Computed values

## triclinic C13H13AgN4O3S [No. 2]
HSE06 results
calculated minimum direct energy gap: 3.00 eV
calculated energy gap including spin-orbit interaction: 2.93 eV

## C16H18ClNO3 [P21]
r2SCAN+rVV10 results
electric field gradient Vzz at N: 2.66 ×10²¹ V/m²
quadrupole asymmetry parameter for nitrogen: 0.28
magnitude of e²qQ/h at the N site: 1.32 MHz
highest ν_NQR(N): 1.08 MHz
electric field gradient Vzz at Cl: 34.8 ×10²¹ V/m²
quadrupole asymmetry parameter for chlorine: 0.09

## orthorhombic HgZn2S3 [No. 43]
r2SCAN + SOC results
intrinsic carrier density at 900 K: 5.1e+15 cm^-3

## amorphous Al2SiO5, W on Al's site, mean over sites
HSE06 results
remark: this method missed its lab check; a learned potential made the glass; HSE06 spreads holes too much in silica
unrelaxed charge transition level from E_VBM, +2 → +1 in the +2 geometry: 3.94 eV
vertical charge transition level below the CBM, charge +2 to +1: 1.80 eV
unrelaxed charge transition level from E_VBM, +1 → +2 in the +1 geometry: 1.04 eV
vertical charge transition level below the CBM, charge +1 to +2: 4.70 eV
unrelaxed charge transition level from E_VBM, +1 → 0 in the +1 geometry: 5.28 eV
vertical charge transition level below the CBM, charge +1 to 0: 0.46 eV

## perovskite barium hafnium sulfide, temperature: 600, bands: hse06, carriers: electrons, doping: 19
AMSET without the carriers' screening of phonons (r2SCAN's bands fitted to HSE06's, with spin-orbit coupling) results
n-type Seebeck coefficient S (10¹⁹ cm⁻³, 600 K, AMSET): -376 μV/K
peak n-type thermoelectric power factor S²σ at 600 K from AMSET: 14.3 μW/(cm K²)
peak n-type thermoelectric power factor S²σ at 600 K along the most favorable axis, from AMSET: 15.5 μW/(cm K²)
best-to-worst-axis S²σ ratio at 600 K from AMSET, at the electron concentration that maximizes the best-axis S²σ: 1.1
zT_max (n-type, 600 K, assumed κ_lat): 0.47

## tetragonal RbGa3 [No. 119]
r2SCAN results
longitudinal piezoelectric e constant maximised over direction: 0.10 C m⁻²
effective d33 along the optimum direction: 1.8 pC/N
max. shear d coefficient: 4.8 pC/N
absolute value of the hydrostatic piezoelectric modulus dh: 0.0 pC/N
highest longitudinal piezoelectric coefficient g: 7.1 mV m/N
maximum thickness-mode electromechanical coupling coefficient k_t²: 0.1 %

## amorphous Si30Zn30Sn20W20 oxide
r2SCAN results
remark: a learned potential made the glass
low-frequency dielectric constant: 9.29

## monoclinic C11H21NO4 [No. 4]
r2SCAN+rVV10 results
modulus of rigidity: 7.4 GPa
modulus of elasticity: 18.6 GPa
Poisson's ratio σ: 0.26
crystallographic density Dx: 1.35 g/cm3
inverse volume compressibility: 12.7 GPa
universal anisotropy factor AU: 0.73

## monoclinic La2AuSn [No. 11]
r2SCAN results
D(EF): 0.85 per eV per atom

## trigonal LiZnBiF6 [No. 143]
SevenNet-0 (machine-learned potential) results
ΔHf: -2.42 eV/atom

## tetragonal Hf2TcIn [No. 123]
r2SCAN+rVV10 results
work of adhesion to Mg(0001) (r2SCAN+rVV10): 1.73 J/m2

## orthorhombic Sr6Au(CN2)2N3 [No. 18]
r2SCAN results
mh* along c: 3.3 m0
effective mass of holes in the a direction: 25 m0

## tetragonal ZrMnPt6 [No. 123]
r2SCAN results
ΔHf: -0.83 eV/atom

## trigonal Mn2PS6 [No. 162]
r2SCAN+rVV10 shifted to the HSE06 gap results
calculated E_onset − Eg: 0.15 eV
direct absorption onset at α = 10 μm⁻¹: 0.55 eV
direct optical absorption coefficient α at λ = 589 nm: 36 per μm
theoretical maximum power conversion efficiency of a 0.5 μm thick solar cell from direct absorption: 1.8 %

## cubic CaRhCu4 [No. 216]
r2SCAN results
D(EF): 0.39 per eV per atom

## monoclinic Sb2AsS2 [No. 12], Ga_Sb center (3-fold site), 1 out of 12
r2SCAN+D3(BJ) results
cell parameter a: 10.86 Å
lattice parameter b: 3.951 Å
c lattice constant: 12.53 Å
mean dopant-site bond length (CN = 3): 2.367 Å
relative variation of the volume per atom: 0.307 %